Computed values

r²SCAN run on Ti₆MoPd (No. 139) finished: Pd NQCC (absolute value) = 38.6 MHz, highest pure quadrupole resonance frequency of palladium = 11.6 MHz